{"compound": "aluminum antimonate", "space_group": "P-421m", "method": "r2SCAN meta-GGA", "volume [Å³/atom]": 10}
{"compound": "FeHBr4", "space_group": "Cc", "method": "r2SCAN+U+rVV10", "volume [Å³/atom]": 29}
{"compound": "Sc3Ni2Ge4", "space_group": "C2/m", "method": "r2SCAN meta-GGA", "volume [Å³/atom]": 16}
{"compound": "Mg4In7Bi", "space_group": "C2/m", "method": "r2SCAN meta-GGA", "volume [Å³/atom]": 25}